crystal & symmetry & functional & remark & result \\
\hline
NbWMoS$_{6}$ & #156 & rev-vdW-DF2 & - & unit-cell volume 165.1 Å³; number of atoms in the cell 9; volume per atom 18.35 Å³ \\
Cr2SnSe5 & P21/m & r2SCAN+rVV10 & - & unit-cell volume (Z = 4) 714.9 Å³; volume per atom 22.34 Å³ \\
L12 HfIr$_{3}$ & - & PBEsol & - & unit-cell volume 60.40 Å³; number of formula units Z 1 \\
ScNiCuSn & #216 & LAK & - & unit-cell volume (Z = 4) 259.6 Å³; volume per atom 16.23 Å³ \\
CrTaF8 & C2/c & r2SCAN+U & - & unit-cell volume 653.6 Å³; number of atoms in the cell 40 \\
pyrite-type CdSe$_{2}$ & #205 & PBEsol & - & unit-cell volume (12 atoms) 289.1 Å³ \\
Ti$_{3}$Si$_{4}$C$_{7}$ & #160 & MACE-MPA-0 (machine-learned potential) & - & unit-cell volume (hexagonal axes) 491.1 Å³; number of formula units Z 3 \\
Hf2TcAl & Fm-3m & r²SCAN & - & unit-cell volume 287.5 Å³; number of formula units Z 4 \\
CsMnCrTe2 & Cccm & r²SCAN & - & unit-cell volume 638.2 Å³; number of formula units Z 4; volume per atom 31.91 Å³ \\
Cu$_{2}$ZrAs$_{2}$ & #164 & HSE06 & - & unit-cell volume 86.22 Å³; number of atoms in the cell 5 \\
BaLa2SnO6 & P21/c & HSE06 & - & unit-cell volume 325.1 Å³; number of atoms in the cell 20; volume per atom 16.26 Å³ \\
CaIr$_{2}$In$_{9}$ & #191 & r²SCAN & - & unit-cell volume 289.0 Å³; number of atoms in the cell 12; volume per atom 24.08 Å³ \\
Li$_{2}$CdGe & #166 & r²SCAN & - & unit-cell volume (hexagonal axes) 403.0 Å³; number of atoms in the cell 24 \\
Sn3SSe2 & P-3m1 & LDA & - & unit-cell volume 148.8 Å³; number of atoms in the cell 6; volume per atom 24.80 Å³ \\
SnAs$_{2}$Se$_{4}$ & #119 & r²SCAN & - & unit-cell volume (Z = 2) 341.7 Å³; volume per atom 24.41 Å³ \\
Rb$_{2}$CaMgSb$_{2}$ & #115 & AM05+SOC & - & unit-cell volume (Z = 1) 222.0 Å³; volume per atom 37.01 Å³ \\
AgBeCl$_{4}$ & #82 & r2SCAN+rVV10 & - & unit-cell volume (12 atoms) 277.0 Å³ \\
ScPOTeSe$_{2}$ & #1 & PBEsol & - & unit-cell volume (6 atoms) 150.4 Å³; volume per atom 25.07 Å³ \\
NaLiBaSnO4 & I-4 & MACE-MPA-0+D3(BJ) (machine-learned potential) & - & unit-cell volume (Z = 2) 240.1 Å³ \\
MgSiCo2 & Fm-3m & PET-OMat-S (machine-learned potential) & - & unit-cell volume 185.5 Å³; number of atoms in the cell 16 \\
ZnTe & F-43m & revPBE & - & unit-cell volume (8 atoms) 243.2 Å³ \\
Mn2Rh4NiPd & Cmmm & PBEsol & - & unit-cell volume 207.0 Å³; number of atoms in the cell 16; volume per atom 12.94 Å³ \\
Co4Cu3Pd & P-6m2 & PBEsol & - & unit-cell volume (Z = 1) 91.15 Å³ \\
CeCuIn & #189 & r²SCAN & - & unit-cell volume 204.1 Å³; number of atoms in the cell 9; volume per atom 22.68 Å³ \\
CoNi$_{12}$Ag$_{3}$ & #123 & HSE06 & doubtful: the cell isn't fully relaxed & unit-cell volume 201.7 Å³; number of atoms in the cell 16; volume per atom 12.61 Å³ \\
NbPtPd4 & Cmmm & r2SCAN+rVV10+SOC & - & unit-cell volume (12 atoms) 181.2 Å³ \\
KRbMg2P2 & P4mm & PBEsol & - & unit-cell volume 152.6 Å³; number of formula units Z 1 \\
silicon carbide (SiC) & #166 & r2SCAN+rVV10 & - & unit-cell volume (hexagonal axes) 217.8 Å³; number of formula units Z 6 \\
Sr$_{2}$Sn & #225 & PBEsol & - & unit-cell volume (12 atoms) 497.2 Å³; volume per atom 41.43 Å³ \\
Zn3PbTeSSe2 & Cm & MACE-MPA-0 (machine-learned potential) & - & unit-cell volume 430.7 Å³; number of formula units Z 2 \\
SrGeV2O8 & C2/m & r²SCAN & - & unit-cell volume (24 atoms) 331.1 Å³ \\
LaYTa$_{2}$O$_{8}$ & #3 & PBE & - & unit-cell volume 160.3 Å³; number of formula units Z 1 \\